| Crystal | Symmetry | Functional | Remark | Result |
|---|---|---|---|---|
| monoclinic Bi₂Sb₂Se₃STe₂ | Pm, no. 6 | PBE+D3(BJ) | - | unit cell volume (10 atoms) 283.9 Å³ |
| monoclinic Ag₂CO₂Br₂ | C2/m, no. 12 | r²SCAN+rVV10 | - | unit cell volume (14 atoms) 306.7 Å³ |
| hexagonal ScZrN | P6̄m2, no. 187 | r2SCAN | - | unit cell volume (Z = 2) 95.52 Å³ |
| BaCd3O4 | Cmmm | r²SCAN+rVV10 | - | unit cell volume (16 atoms) 279.6 Å³; volume per atom 17.48 Å³ |
| rhombohedral LiInGe₂O₆ | R3, no. 146 | SevenNet-0 (machine-learned potential) | - | unit cell volume (hexagonal axes, Z = 3) 306.3 Å³; volume per atom 10.21 Å³ |
| tetragonal Sc₅PdZn₄ | P4/mmm, no. 123 | PBEsol | - | unit cell volume 178.6 Å³; number of atoms in the cell 10 |
| trigonal CdZnSSe | P3m1, no. 156 | PBEsol | - | unit cell volume 96.30 Å³; number of atoms in the cell 4 |
| tolbachite (copper(II) chloride) | - | LAK | - | unit cell volume (6 atoms) 135.9 Å³ |
| cubic LaYCuGa | F4̄3m, no. 216 | r2SCAN | - | unit cell volume 385.0 Å³; number of formula units Z 4 |
| rhombohedral Ge₄SnSiN₈ | R3m, no. 160 | revPBE | - | unit cell volume (hexagonal axes) 447.0 Å³; number of atoms in the cell 42 |
| NbV2Al4 | I4/mmm | r2SCAN | - | unit cell volume 214.6 Å³; number of formula units Z 2 |
| monoclinic HfNb₅ | P2/m, no. 10 | PBE | - | unit cell volume 112.7 Å³; number of formula units Z 1 |
| trigonal Sc₃Cu₂ | P3̄m1, no. 164 | r²SCAN+SOC | - | unit cell volume (Z = 1) 97.53 Å³ |
| TaPd | Pmma | HSE06 | - | unit cell volume (Z = 2) 64.24 Å³ |
| tetragonal In₂Te₃ (indium(III) telluride) | I4₁md, no. 109 | B3PW91 | - | unit cell volume 866.1 Å³; number of atoms in the cell 20; volume per atom 43.31 Å³ |
| hexagonal Zr₄B₂SnGe | P6̄m2, no. 187 | HSEsol | - | unit cell volume 144.3 Å³; number of atoms in the cell 8 |
| trigonal Sn₄Zn₂Se₅Te | P3m1, no. 156 | r2SCAN | - | unit cell volume (12 atoms) 407.5 Å³ |
| trigonal CdSiAs₂ (cadmium silicon arsenide) | P3m1, no. 156 | PET-MAD-S 1.6 (machine-learned potential) | - | unit cell volume (4 atoms) 99.65 Å³ |
| TaMo7 | Cmmm | EAM (force field) | - | unit cell volume (16 atoms) 253.7 Å³; volume per atom 15.85 Å³ |
| CaYSiO3N | Pnma | r2SCAN | - | unit cell volume (Z = 4) 394.2 Å³ |
| tetragonal ZnHgI₄ | P4̄m2, no. 115 | r²SCAN+rVV10 | - | unit cell volume 227.5 Å³; number of formula units Z 1 |
| cubic HfZrIrCo | F4̄3m, no. 216 | SevenNet-l3i5 (machine-learned potential) | not the ground state | unit cell volume 274.7 Å³; number of formula units Z 4 |
| Ti4Ta2CN | P-3m1 | PET-OMat-S (machine-learned potential) | - | unit cell volume (8 atoms) 113.6 Å³ |
| Mg2NiGa3 | R-3m | PBEsol | - | unit cell volume (hexagonal axes, Z = 3) 286.0 Å³; volume per atom 15.89 Å³ |
| hexagonal TiAuIn | P6₃/mmc, no. 194 | PET-OMat-S (machine-learned potential) | - | unit cell volume 113.3 Å³; number of atoms in the cell 6 |
| rhombohedral In₃Se | R3̄m, no. 166 | SevenNet-0 (machine-learned potential) | - | unit cell volume (hexagonal axes) 344.9 Å³; number of atoms in the cell 12; volume per atom 28.74 Å³ |
| monoclinic SiIBr₂ | C2/m, no. 12 | r²SCAN+D4 | - | unit cell volume 602.9 Å³; number of atoms in the cell 16; volume per atom 37.68 Å³ |
| Ba4Al5 | P63/mmc | r2SCAN | - | unit cell volume 578.9 Å³; number of atoms in the cell 18; volume per atom 32.16 Å³ |
| AlO(CNO) | Pmmn | r²SCAN+D4 | - | unit cell volume 124.4 Å³; number of atoms in the cell 10 |
| Ca3SiO | Imma | PBE+D3(BJ) | - | unit cell volume 412.8 Å³; number of atoms in the cell 20 |
| α-cristobalite SiO2 | P41212 | PBE | - | unit cell volume 183.3 Å³; number of atoms in the cell 12 |
| trigonal Hf₂P₂S | P3̄m1, no. 164 | r2SCAN | - | unit cell volume (Z = 1) 98.17 Å³; volume per atom 19.63 Å³ |